Crystal	Space group	Functional	Result
rhombohedral La-Ni compound LaNi3	R-3m, No. 166	DFT-r2SCAN	plasma frequency 4.38 eV; rms Fermi velocity 3.72 ×10⁵ m/s; resistivity times mean free path 10.6 ×10⁻¹⁶ Ω m²; lowest plasma frequency 2.69 eV; highest plasma frequency 5.01 eV; resistivity times mean free path along best axis 8.14 ×10⁻¹⁶ Ω m²
orthorhombic W-Ru-Ir compound WRu2Ir	Ama2, No. 40	DFT-r2SCAN	plasma frequency 4.67 eV; rms Fermi velocity 4.24 ×10⁵ m/s; resistivity times mean free path 11.2 ×10⁻¹⁶ Ω m²; lowest plasma frequency 4.49 eV; highest plasma frequency 4.81 eV; resistivity times mean free path along best axis 10.8 ×10⁻¹⁶ Ω m²
ScZrIrCu	F-43m	DFT-r2SCAN	plasma frequency 4.09 eV; rms Fermi velocity 3.96 ×10⁵ m/s; resistivity times mean free path 11.9 ×10⁻¹⁶ Ω m²
tetragonal calcium nickel zinc arsenide (Ca2Ni3ZnAs4)	P-4m2, No. 115	DFT-r2SCAN	plasma frequency 3.60 eV; rms Fermi velocity 5.22 ×10⁵ m/s; resistivity times mean free path 20.4 ×10⁻¹⁶ Ω m²; lowest plasma frequency 2.53 eV; highest plasma frequency 4.03 eV; resistivity times mean free path along best axis 16.3 ×10⁻¹⁶ Ω m²
monoclinic cerium americium nitride (CeAm5N6)	C2/m, No. 12	DFT-r2SCAN	plasma frequency 1.36 eV; rms Fermi velocity 1.31 ×10⁵ m/s; resistivity times mean free path 37.7 ×10⁻¹⁶ Ω m²; lowest plasma frequency 1.27 eV; highest plasma frequency 1.44 eV; resistivity times mean free path along best axis 35.2 ×10⁻¹⁶ Ω m²
monoclinic Ba-Zn compound BaZn2	C2/m, No. 12	DFT-r2SCAN	plasma frequency 2.33 eV; rms Fermi velocity 3.65 ×10⁵ m/s; resistivity times mean free path 36.8 ×10⁻¹⁶ Ω m²; lowest plasma frequency 1.49 eV; highest plasma frequency 2.72 eV; resistivity times mean free path along best axis 28.8 ×10⁻¹⁶ Ω m²
La2MgNi2	Cmmm	DFT-r2SCAN	plasma frequency 3.67 eV; rms Fermi velocity 4.03 ×10⁵ m/s; resistivity times mean free path 15.3 ×10⁻¹⁶ Ω m²; lowest plasma frequency 3.00 eV; highest plasma frequency 4.28 eV; resistivity times mean free path along best axis 11.7 ×10⁻¹⁶ Ω m²
orthorhombic Pd-Ga-Al compound Pd8GaAl2	Immm, No. 71	DFT-r2SCAN	plasma frequency 4.53 eV; rms Fermi velocity 6.14 ×10⁵ m/s; resistivity times mean free path 15.9 ×10⁻¹⁶ Ω m²; lowest plasma frequency 4.02 eV; highest plasma frequency 5.19 eV; resistivity times mean free path along best axis 12.9 ×10⁻¹⁶ Ω m²